At the PBEsol+DMFT level, Au1 C1 Mo2 in P6₃/mmc, #194 shows an electronic heat capacity coefficient γ of 6.468 mJ/(mol K²).